Calculated properties

According to r²SCAN, La2Ni3Zn (Fmmm) has a reflectivity at 450 nm of 58 %, a reflectivity at 550 nm of 60 %, a reflectivity at 633 nm of 59 % and a reflectivity at 650 nm of 59 %.
According to r²SCAN, Hf4MoGe3 (I4/mcm) has a reflectivity at 450 nm of 43 %, a reflectivity at 550 nm of 46 %, a reflectivity at 633 nm of 48 % and a reflectivity at 650 nm of 49 %.
According to r²SCAN, NbPd9In2 (P4/mmm) has a reflectivity at 450 nm of 59 %, a reflectivity at 550 nm of 67 %, a reflectivity at 633 nm of 68 % and a reflectivity at 650 nm of 67 %.
According to r²SCAN, Sr3Sn4Sb (I4/mcm) has a reflectivity at 450 nm of 47 %, a reflectivity at 550 nm of 52 %, a reflectivity at 633 nm of 54 % and a reflectivity at 650 nm of 54 %.
At the r²SCAN level, Eu3Ag2 (P4/mbm) shows a reflectivity at 450 nm of 53 %, a reflectivity at 550 nm of 57 %, a reflectivity at 633 nm of 58 % and a reflectivity at 650 nm of 59 %.
At the r²SCAN level, Zr2RhB6 (Pbam) shows a reflectivity at 450 nm of 48 %, a reflectivity at 550 nm of 47 %, a reflectivity at 633 nm of 49 % and a reflectivity at 650 nm of 49 %.
According to r²SCAN, BaCa2Au6 (Immm) has a reflectivity at 450 nm of 48 %, a reflectivity at 550 nm of 51 %, a reflectivity at 633 nm of 50 % and a reflectivity at 650 nm of 48 %.
According to r²SCAN, Ca2MgSbN (P4/mmm) has a reflectivity at 450 nm of 34 %, a reflectivity at 550 nm of 30 %, a reflectivity at 633 nm of 29 % and a reflectivity at 650 nm of 29 %.